First-principles data

| Compound | Space group | Functional | Result |
|---|---|---|---|
| tellurium | #4 | r2SCAN+D3(BJ) | unit cell volume (4 atoms) 147.4 Å³; volume per atom 36.86 Å³ |
| YbPdTl | #189 | r²SCAN | unit cell volume (9 atoms) 201.2 Å³ |
| TiIr2Ga | I4/mmm | MACE-MPA-0 (machine-learned potential) | cell volume (8 atoms) 116.5 Å³ |
| RuGeSi | #189 | r²SCAN | cell volume 131.3 Å³; number of formula units Z 3; volume per atom 14.59 Å³ |
| ordered Cd$_{0.5}$Zn$_{0.5}$Se | #156 | PET-OMAD-S (machine-learned potential) | cell volume V (4 atoms) 100.8 Å³ |
| manganese | #166 | r2SCAN-L | cell volume V (hexagonal axes, 9 atoms) 95.44 Å³ |
| K$_2$Ti$_2$O$_3$Se$_2$ | #12 | HSE | volume of the conventional unit cell 371.9 Å³; number of formula units Z 2 |
| TiRu$_3$O$_8$ | #10 | GGA-PBEsol | unit cell volume (12 atoms) 124.1 Å³ |
| K2PtCl6-type rubidium hafnium chloride | - | HSE | unit-cell volume (Z = 4) 1104 Å³ |
| scandium thallium nitride Sc3TlN | #221 | r2SCAN+rVV10 | unit-cell volume (5 atoms) 87.45 Å³; volume per atom 17.49 Å³ |
| RbHgFe$_2$I$_8$ | #1 | r2SCAN+U+rVV10 | cell volume (Z = 1) 516.8 Å³ |
| Sr2CoSi2O7 | P42/mnm | r2SCAN+U | conventional cell volume (48 atoms) 667.7 Å³ |